Calculated properties

[r²SCAN + spin-orbit coupling] strontium magnesium fluoride (SrMgF4) [Cmcm, orthorhombic], conduction-band electrons: highest power factor normalised by the relaxation time at room temperature = 3.2 ×10¹⁰ W/(m K² s), highest power factor normalised by the relaxation time at 600 K = 8.8 ×10¹⁰ W/(m K² s), highest power factor normalised by the relaxation time at 900 K = 16 ×10¹⁰ W/(m K² s)
[PET-OMat-S (machine-learned potential)] CaZnSSe [Pmm2, orthorhombic]: E_f = -1.22 eV atom⁻¹
[r²SCAN] Pt2Ag3Au4 [C2/m]: elastic modulus c11 = 186 GPa, elastic modulus c12 = 129 GPa, elastic modulus c13 = 149 GPa, elastic modulus c22 = 190 GPa, elastic modulus c23 = 140 GPa, elastic modulus c33 = 183 GPa
[r²SCAN+rVV10] La4P3F [Cmmm]: density of states at the Fermi energy = 0.39 per eV per atom
[r²SCAN+rVV10] ZnInGaTe2S2 [P1, triclinic]: principal EFG component V_zz at the Zn site = -1.37 ×10²¹ V/m², EFG asymmetry parameter η at the Zn site = 0.81, magnitude of C_Q(Zn) = 4.04 MHz, highest NQR transition frequency for Zn = 1.10 MHz, principal EFG component V_zz at the In site = 1.60 ×10²¹ V/m², EFG asymmetry parameter η at the In site = 0.20
[r²SCAN] CaPd4ZnSb2 [R-3m, rhombohedral]: average Bader volume of Ca = 14.5 Å3, average Bader volume of Pd = 20.0 Å3, average Bader volume of Zn = 11.1 Å3, average Bader volume of Sb = 23.8 Å3
[r²SCAN] SrSiF6 [R-3]: wavenumber of the lowest-lying optical phonon at the Brillouin zone centre (negative if imaginary) = -30.76 cm⁻¹, average high-frequency dielectric constant = 1.740, n_avg (long-wavelength limit, mean over directions) = 1.319, linear birefringence (e-ray index minus o-ray index) = 0.000
[r²SCAN] Zr3ZnC2 [P63/mmc, hexagonal]: Drude plasma frequency = 3.31 eV, RMS Fermi velocity = 4.13 ×10⁵ m/s, product of resistivity and mean free path = 20.4 ×10⁻¹⁶ Ω m², minimum unscreened plasma frequency = 1.88 eV, ħω_p (max) = 3.83 eV, product of bulk resistivity and mean free path (ρ_0λ) along the optimal axis = 15.7 ×10⁻¹⁶ Ω m²
[r²SCAN] strontium pyroantimonate (Sr2Sb2O7) [Imma, orthorhombic]: E_f = -2.33 eV atom⁻¹
[r²SCAN] LaSi2 on a ZnTe(110) substrate: interfacial energy = -0.23 J/m2
[r²SCAN] Zn2OS [I-42d, tetragonal]: strongest IR peak position = 289 cm⁻¹, integrated molar absorption coefficient of the strongest IR band = 680 km/mol, IR intensity summed over all modes = 1818 km/mol, highest polar longitudinal optical phonon frequency = 508 cm⁻¹
[HSE] Sc4In2C [I4/mmm, tetragonal]: calculated E_gap = 0.00 eV
[r²SCAN] ZrInSn2 [P4/mmm, tetragonal]: imaginary part of the interband dielectric function at 3 eV = 17, imaginary part of the interband dielectric function at 5 eV = 8.9
[HSE] Cs2Cu3CoF10 [P-1]: maximum absolute local magnetic moment on Co (atomic-sphere integration) = 2.63 μB, maximum absolute local magnetic moment on Cu (atomic-sphere integration) = 0.83 μB
[r²SCAN] zircon (ZrSiO4), (110)-oriented surface, 2 O termination above ZrSi, from the bulk band edges: surface ionization potential = 8.42 eV
[rigid-ion Morse (force field)] NiAs-type BaO [P63/mmc]: average volume per atom = 20.9 A^3/atom
[AM05] GdAg2 [I4/mmm, tetragonal]: spin magnetic moment of Gd = 6.98 μB
[HSE] Bi in place of Ge or Si at the interface of Ge on Si0.25Ge0.75(001), 1.59×10¹⁴ per cm² (remark: the alloy is an ordered stand-in): energy of segregation to the interface from within Si0.25Ge0.75 = 0.00 eV, impurity energy at the interface relative to the Ge interior = -0.01 eV, energy to move the impurity from the Si0.25Ge0.75 interior to the germanium interior = 0.01 eV
[r²SCAN] ZrV3C2N2 [Pmmm, orthorhombic]: average volume per atom = 9.7 A^3/atom
[r²SCAN] HfCu2 [I4/mmm], no spin: average volume per atom = 14.8 A^3/atom
[GGA-PBEsol] Ba2Mg2P2O [P63/mmc, hexagonal]: wavenumber of the lowest-lying optical phonon at the Brillouin zone centre (negative if imaginary) = 50.87 cm⁻¹, direction-averaged lattice contribution to the thermal conductivity at room temperature = 4.832 W m-1 K-1, κ_L (⊥ c, 300 K) = 5.028 W m-1 K-1, κ_L along the c axis at room temperature = 4.438 W m-1 K-1, isotopically pure lattice thermal conductivity κ_pure at room temperature, averaged over x, y and z = 4.904 W m-1 K-1
[PET-OMAD, Reuss's bound at 300 K, on a structure that the potential relaxed and DFT didn't] chalcopyrite copper gallium diselenide: bulk modulus B = 64 GPa [expt.: bulk modulus = 71 GPa (chalcopyrite)]
[HSE] BaNiO2 [Cmcm, orthorhombic], point defect C(O) (remark: further charges may be stable): (0/-) defect level above the top of the valence band = 1.34 eV, (0/-) defect level below the bottom of the conduction band = 1.34 eV
[r²SCAN] SrPtRuO6 [P312, trigonal], for T = 300 K (remark: metallic, and in good metals electrons carry most of the heat; the lattice part leaves out scattering by electrons, so may be too high): grain-interior phonon thermal conductivity parallel to a at 100 nm grain size = 5.2 W m-1 K-1, phonon thermal conductivity in the b direction inside one 100 nm grain = 5.2 W m-1 K-1, lattice thermal conductivity along the c axis within a single 100 nm grain = 2.1 W m-1 K-1
[r²SCAN] ZrGeO4 [I41/amd], at 300 K: lattice thermal conductivity = 14 W m-1 K-1, lattice contribution to thermal conductivity in the isotopically pure limit = 14 W m-1 K-1, lattice thermal conductivity at a grain size of 100 nm = 9.4 W m-1 K-1, lattice thermal diffusivity = 5.4 mm²/s, isochoric heat capacity Cv = 2.56 MJ/(m³ K), heat-capacity-weighted anharmonic linewidth-to-frequency ratio in percent = 1.4
[r²SCAN with HSE06 band edges] In6MoO12 [R-3, rhombohedral], point defect Mo(In) (remark: further charges may be stable): photoluminescence linewidth at room temperature for recombination of a valence-band hole with the defect in charge state +2 = 0.62 eV
[r²SCAN+U] NaCu2O2 [Pnma]: bulk modulus B = 74 GPa
[r²SCAN] Hf3ZrO8 [I-42m, tetragonal]: percentage change in lattice constant a for a volume change of 1% = 0.24, relative change in cell parameter c (%) for a relative volume change of 1% = 0.52
[r²SCAN+rVV10] AgAu2GeSe4 [I222, orthorhombic]: imaginary part of the interband dielectric function at 3 eV = 4.2, imaginary part of the interband dielectric function at 5 eV = 11
[r²SCAN] Pd8BiP2 [C2/m, monoclinic]: width of the hyperbolic region = 0.00 eV, average imaginary part of the interband relative permittivity (800–2500 nm) = 38
[r²SCAN] Y6BiAs2S3 [C2/m, monoclinic]: volume-normalized absorption cross section of a small nanosphere in water (400–700 nm) = 12 μm²/μm³, volume-normalized absorption cross section of a small nanosphere in water (700–1350 nm) = 20 μm²/μm³
[r²SCAN+U] Y4U2O11 [C2, monoclinic]: closest U–O contact distance = 2.15 angstrom, closest Y–O contact distance = 2.24 angstrom